Simulation summary

[DFT (PBEsol)] SrAgSCl (space group P4/nmm): volume = 22.0 Å3/atom
[DFT (r2SCAN)] RbTlUO4 (space group I4mm): volume = 19.2 Å3/atom